DFT results

1. YAlTeO₆ [No. 163]: r2SCAN unit-cell volume (18 atoms) 212.9 Å³
2. LuVO3 [Pnma]: r²SCAN+U unit-cell volume 219.0 Å³, number of formula units Z 4
3. CoPt3Al4 [R3]: r2SCAN unit-cell volume (hexagonal axes) 334.1 Å³, number of formula units Z 3
4. low-temperature germanium disulfide [No. 43]: LDA unit-cell volume 1724 Å³, number of formula units Z 24, volume per atom 23.94 Å³
5. AlB2N3 [P3m1]: PBEsol unit-cell volume 44.22 Å³, number of formula units Z 1
6. Lu-Os-Al compound Lu₂Os₃Al [No. 194]: r2SCAN unit-cell volume (Z = 2) 208.4 Å³
7. stishovite (SiO2) [P42/mnm]: PBEsol unit-cell volume (6 atoms) 47.13 Å³
8. K₄BaO₃ (potassium barium oxide) [No. 8]: r2SCAN unit-cell volume 376.2 Å³, number of formula units Z 2